Calculated properties

At the DFT-HSE06 level, Zn4Te3Se (space group Cm) shows a cell volume V of 521.8 Å³, a number of formula units Z of 2 and a volume per atom of 32.62 Å³.
At the rev-vdW-DF2 level, rock-salt ZrN shows a cell volume V (Z = 4) of 96.05 Å³.
According to DFT-r2SCAN, InAlO2 (space group R-3m) has a cell volume V (hexagonal axes, 12 atoms) of 140.3 Å³.
According to DFT-r2SCAN, CaBe2As2 (space group P-3m1) has a cell volume V (Z = 1) of 88.20 Å³.
At the DFT-r2SCAN level, HfWSiC (space group Pmmm) shows a cell volume V (Z = 1) of 57.48 Å³.
At the GFN1-xTB (tight binding) level, Zr2SSe3 (space group P-3m1) (remark: doubtful: it relaxed to a cell whose proportions differ from the given one's by over 8%) shows a cell volume V (12 atoms) of 285.5 Å³.
At the DFT-PBEsol level, BaScPd2Ga2 (space group P-3m1) shows a cell volume V (Z = 1) of 128.6 Å³.
According to PET-OMat-S (machine-learned potential), B2 ZnZr has a cell volume V (Z = 1) of 37.27 Å³ and a volume per atom of 18.63 Å³.